defect chalcopyrite ZnGa2Te4 in I-4; HSE06 + SOC; relaxation-time-normalized electrical conductivity of the undoped crystal at 900 K: 0.00046 ×10¹⁸ per Ω m s
BaCuAs in P-6m2; HSE06 + SOC; relaxation-time-normalized electrical conductivity of the undoped crystal at 600 K: 0.077 ×10¹⁸ per Ω m s; relaxation-time-normalized electrical conductivity of the undoped crystal at 900 K: 0.79 ×10¹⁸ per Ω m s
SrIr2Ge2 in I4/mmm; r²SCAN + SOC (remark: The undoped crystal's own electrons and holes change the coefficient by 10 μV/K or more up to 10²¹ per cm³ at 300 K, up to 10²¹ at 600 K and up to 10²¹ at 900 K, and the second set's often at heavier doping and lower temperature too. Those values, of which some even have their sign reversed, hang on the overlap, and on giving electrons and holes the same relaxation time. HSE06 gives these bands no gap); relaxation-time-normalized electrical conductivity of the undoped crystal at 300 K: 310 ×10¹⁸ per Ω m s; relaxation-time-normalized electrical conductivity of the undoped crystal at 600 K: 310 ×10¹⁸ per Ω m s; relaxation-time-normalized electrical conductivity of the undoped crystal at 900 K: 310 ×10¹⁸ per Ω m s
LaCuTeS in P2_1/c, #14; r²SCAN + SOC (remark: The undoped crystal's own electrons and holes change the coefficient by 10 μV/K or more up to 10¹⁸ per cm³ at 600 K and up to 10¹⁹ at 900 K, and the second set's often at heavier doping and lower temperature too. Those values hang on the gap, and on giving electrons and holes the same relaxation time. r2SCAN usually makes a gap too narrow. HSE06 gives these bands a gap of 0.87 eV); σ/τ in the direction of maximum conductivity at zero doping and T = 300 K: 6e-05 ×10¹⁸ per Ω m s; σ/τ in the direction of maximum conductivity at zero doping and T = 600 K: 0.029 ×10¹⁸ per Ω m s; σ/τ in the direction of maximum conductivity at zero doping and T = 900 K: 0.29 ×10¹⁸ per Ω m s; undoped σ/τ along the second-best conducting axis at 300 K: 3.2e-05 ×10¹⁸ per Ω m s; undoped σ/τ along the second-best conducting axis at 600 K: 0.017 ×10¹⁸ per Ω m s; undoped σ/τ along the second-best conducting axis at 900 K: 0.18 ×10¹⁸ per Ω m s
SmCuSn in P6_3mc, #186; r²SCAN + SOC (remark: The undoped crystal's own electrons and holes change the coefficient by 10 μV/K or more up to 10²⁰ per cm³ at 300 K, up to 10²⁰ at 600 K and up to 10²¹ at 900 K, and the second set's often at heavier doping and lower temperature too. Those values, of which some even have their sign reversed, hang on the overlap, and on giving electrons and holes the same relaxation time. r2SCAN can close a real gap. In the DFT code and without spin-orbit coupling, HSE06 gives these bands no gap); relaxation-time-normalized electrical conductivity of the undoped crystal at 300 K: 66 ×10¹⁸ per Ω m s; relaxation-time-normalized electrical conductivity of the undoped crystal at 600 K: 66 ×10¹⁸ per Ω m s; relaxation-time-normalized electrical conductivity of the undoped crystal at 900 K: 67 ×10¹⁸ per Ω m s
CoP2 (cobalt diphosphide) in P2_1/c, #14; r²SCAN + SOC (remark: The undoped crystal's own electrons and holes change the coefficient by 10 μV/K or more up to 10¹⁹ per cm³ at 600 K and up to 10²⁰ at 900 K, and the second set's often at heavier doping and lower temperature too. Those values hang on the gap, and on giving electrons and holes the same relaxation time. r2SCAN usually makes a gap too narrow. HSE06 gives these bands a gap of 0.77 eV); relaxation-time-normalized electrical conductivity of the undoped crystal at 300 K: 0.00011 ×10¹⁸ per Ω m s; relaxation-time-normalized electrical conductivity of the undoped crystal at 600 K: 0.072 ×10¹⁸ per Ω m s; relaxation-time-normalized electrical conductivity of the undoped crystal at 900 K: 0.81 ×10¹⁸ per Ω m s
ZrSe3 (zirconium triselenide) in Cmcm, #63; r²SCAN + SOC (remark: The undoped crystal's own electrons and holes change the coefficient by 10 μV/K or more up to 10¹⁹ per cm³ at 600 K and up to 10²⁰ at 900 K, and the second set's often at heavier doping and lower temperature too. Those values, of which some even have their sign reversed, hang on the gap, and on giving electrons and holes the same relaxation time. r2SCAN usually makes a gap too narrow); intrinsic σ/τ along the a axis at 300 K: 0.00039 ×10¹⁸ per Ω m s; intrinsic σ/τ along the a axis at 600 K: 0.19 ×10¹⁸ per Ω m s; intrinsic σ/τ along the a axis at 900 K: 1.9 ×10¹⁸ per Ω m s; intrinsic b-axis conductivity normalised by the relaxation time τ at 300 K: 3.2e-05 ×10¹⁸ per Ω m s; intrinsic b-axis conductivity normalised by the relaxation time τ at 600 K: 0.0085 ×10¹⁸ per Ω m s; intrinsic b-axis conductivity normalised by the relaxation time τ at 900 K: 0.060 ×10¹⁸ per Ω m s
Er2MgGe2 in P4/mbm; r²SCAN + SOC (remark: The undoped crystal's own electrons and holes change the coefficient by 10 μV/K or more up to 10²¹ per cm³ at 300 K, up to 10²¹ at 600 K and up to 10²¹ at 900 K, and the second set's often at heavier doping and lower temperature too. Those values hang on the overlap, and on giving electrons and holes the same relaxation time. r2SCAN can close a real gap. In the DFT code and without spin-orbit coupling, HSE06 gives these bands no gap); intrinsic σ/τ along the a axis at 300 K: 120 ×10¹⁸ per Ω m s; intrinsic σ/τ along the a axis at 600 K: 120 ×10¹⁸ per Ω m s; intrinsic σ/τ along the a axis at 900 K: 120 ×10¹⁸ per Ω m s; intrinsic electrical conductivity in the c direction divided by the relaxation time at 300 K: 230 ×10¹⁸ per Ω m s; intrinsic electrical conductivity in the c direction divided by the relaxation time at 600 K: 230 ×10¹⁸ per Ω m s; intrinsic electrical conductivity in the c direction divided by the relaxation time at 900 K: 230 ×10¹⁸ per Ω m s
tetragonal BiOI in P4/nmm; r²SCAN + SOC; relaxation-time-normalized electrical conductivity of the undoped crystal at 900 K: 0.0017 ×10¹⁸ per Ω m s
Pb3SnTe4 in P4/mmm, #123; HSE06 + SOC; intrinsic σ/τ along the a axis at 300 K: 0.63 ×10¹⁸ per Ω m s; intrinsic σ/τ along the a axis at 600 K: 2.3 ×10¹⁸ per Ω m s; intrinsic σ/τ along the a axis at 900 K: 5.1 ×10¹⁸ per Ω m s; intrinsic electrical conductivity in the c direction divided by the relaxation time at 300 K: 0.62 ×10¹⁸ per Ω m s; intrinsic electrical conductivity in the c direction divided by the relaxation time at 600 K: 2.2 ×10¹⁸ per Ω m s; intrinsic electrical conductivity in the c direction divided by the relaxation time at 900 K: 5.0 ×10¹⁸ per Ω m s
Ba3Ge2N2 in P2_1/m, #11; HSE06 + SOC; relaxation-time-normalized electrical conductivity of the undoped crystal at 300 K: 94 ×10¹⁸ per Ω m s; relaxation-time-normalized electrical conductivity of the undoped crystal at 600 K: 94 ×10¹⁸ per Ω m s; relaxation-time-normalized electrical conductivity of the undoped crystal at 900 K: 93 ×10¹⁸ per Ω m s
Ag2SnTe2Se in Cmc2_1, #36; HSE06 + SOC; intrinsic σ/τ along the a axis at 300 K: 0.00044 ×10¹⁸ per Ω m s; intrinsic σ/τ along the a axis at 600 K: 0.054 ×10¹⁸ per Ω m s; intrinsic σ/τ along the a axis at 900 K: 0.30 ×10¹⁸ per Ω m s; intrinsic b-axis conductivity normalised by the relaxation time τ at 300 K: 0.00072 ×10¹⁸ per Ω m s; intrinsic b-axis conductivity normalised by the relaxation time τ at 600 K: 0.084 ×10¹⁸ per Ω m s; intrinsic b-axis conductivity normalised by the relaxation time τ at 900 K: 0.46 ×10¹⁸ per Ω m s
Bi4Te3Se3 in Cm, #8; HSE06 + SOC; σ/τ in the direction of maximum conductivity at zero doping and T = 300 K: 0.051 ×10¹⁸ per Ω m s; σ/τ in the direction of maximum conductivity at zero doping and T = 600 K: 1.1 ×10¹⁸ per Ω m s; σ/τ in the direction of maximum conductivity at zero doping and T = 900 K: 3.7 ×10¹⁸ per Ω m s; undoped σ/τ along the second-best conducting axis at 300 K: 0.046 ×10¹⁸ per Ω m s; undoped σ/τ along the second-best conducting axis at 600 K: 1.0 ×10¹⁸ per Ω m s; undoped σ/τ along the second-best conducting axis at 900 K: 3.5 ×10¹⁸ per Ω m s
Rb2TeSe2 in Cmc2_1, #36; HSE06 + SOC; intrinsic σ/τ along the a axis at 900 K: 0.0035 ×10¹⁸ per Ω m s; intrinsic b-axis conductivity normalised by the relaxation time τ at 900 K: 0.00025 ×10¹⁸ per Ω m s; intrinsic electrical conductivity in the c direction divided by the relaxation time at 900 K: 0.0023 ×10¹⁸ per Ω m s
orthorhombic palladium disulfide; HSE06 + SOC; relaxation-time-normalized electrical conductivity of the undoped crystal at 600 K: 0.0024 ×10¹⁸ per Ω m s; relaxation-time-normalized electrical conductivity of the undoped crystal at 900 K: 0.066 ×10¹⁸ per Ω m s
BaAg2ZrS4 in I222, #23; r²SCAN + SOC; relaxation-time-normalized electrical conductivity of the undoped crystal at 600 K: 0.00012 ×10¹⁸ per Ω m s; relaxation-time-normalized electrical conductivity of the undoped crystal at 900 K: 0.0077 ×10¹⁸ per Ω m s
KC3O4N3 in C2/m, #12; HSE06 + SOC; relaxation-time-normalized electrical conductivity of the undoped crystal at 900 K: 0.00029 ×10¹⁸ per Ω m s
Zr2NiAs2 in P63/mmc; HSE06 + SOC; relaxation-time-normalized electrical conductivity of the undoped crystal at 300 K: 130 ×10¹⁸ per Ω m s; relaxation-time-normalized electrical conductivity of the undoped crystal at 600 K: 130 ×10¹⁸ per Ω m s; relaxation-time-normalized electrical conductivity of the undoped crystal at 900 K: 130 ×10¹⁸ per Ω m s
6-MnP4 in P-1; r²SCAN + SOC (remark: The undoped crystal's own electrons and holes change the coefficient by 10 μV/K or more up to 10¹⁸ per cm³ at 600 K and up to 10¹⁹ at 900 K, and the second set's often at heavier doping and lower temperature too. Those values hang on the gap, and on giving electrons and holes the same relaxation time. r2SCAN usually makes a gap too narrow); σ/τ in the direction of maximum conductivity at zero doping and T = 600 K: 0.014 ×10¹⁸ per Ω m s; σ/τ in the direction of maximum conductivity at zero doping and T = 900 K: 0.21 ×10¹⁸ per Ω m s; undoped σ/τ along the second-best conducting axis at 600 K: 0.010 ×10¹⁸ per Ω m s; undoped σ/τ along the second-best conducting axis at 900 K: 0.16 ×10¹⁸ per Ω m s
AgCd2AlTe4 in I-42m, #121; r²SCAN + SOC; relaxation-time-normalized electrical conductivity of the undoped crystal at 900 K: 0.0019 ×10¹⁸ per Ω m s
HgCd2S3 in Cc, #9; HSE06 + SOC; relaxation-time-normalized electrical conductivity of the undoped crystal at 900 K: 0.00059 ×10¹⁸ per Ω m s
LuBiO2 in R-3m, #166; HSE06 + SOC; intrinsic σ/τ along the a axis at 300 K: 860 ×10¹⁸ per Ω m s; intrinsic σ/τ along the a axis at 600 K: 880 ×10¹⁸ per Ω m s; intrinsic σ/τ along the a axis at 900 K: 870 ×10¹⁸ per Ω m s; intrinsic electrical conductivity in the c direction divided by the relaxation time at 300 K: 0.58 ×10¹⁸ per Ω m s; intrinsic electrical conductivity in the c direction divided by the relaxation time at 600 K: 1.0 ×10¹⁸ per Ω m s; intrinsic electrical conductivity in the c direction divided by the relaxation time at 900 K: 1.9 ×10¹⁸ per Ω m s
SrCuScTe2S in Cmcm, #63; HSE06 + SOC; intrinsic σ/τ along the a axis at 600 K: 0.00086 ×10¹⁸ per Ω m s; intrinsic σ/τ along the a axis at 900 K: 0.031 ×10¹⁸ per Ω m s; intrinsic b-axis conductivity normalised by the relaxation time τ at 600 K: 0.00042 ×10¹⁸ per Ω m s; intrinsic b-axis conductivity normalised by the relaxation time τ at 900 K: 0.015 ×10¹⁸ per Ω m s; intrinsic electrical conductivity in the c direction divided by the relaxation time at 600 K: 0.00020 ×10¹⁸ per Ω m s; intrinsic electrical conductivity in the c direction divided by the relaxation time at 900 K: 0.0065 ×10¹⁸ per Ω m s
GeAs2Te4 in R-3m; r²SCAN + SOC (remark: The undoped crystal's own electrons and holes change the coefficient by 10 μV/K or more up to 10¹⁸ per cm³ at 300 K, up to 10¹⁹ at 600 K and up to 10²⁰ at 900 K, and the second set's often at heavier doping and lower temperature too. Those values, of which some even have their sign reversed, hang on the gap, and on giving electrons and holes the same relaxation time. r2SCAN usually makes a gap too narrow. HSE06 gives these bands a gap of 0.31 eV); relaxation-time-normalized electrical conductivity of the undoped crystal at 300 K: 0.31 ×10¹⁸ per Ω m s; relaxation-time-normalized electrical conductivity of the undoped crystal at 600 K: 3.2 ×10¹⁸ per Ω m s; relaxation-time-normalized electrical conductivity of the undoped crystal at 900 K: 9.9 ×10¹⁸ per Ω m s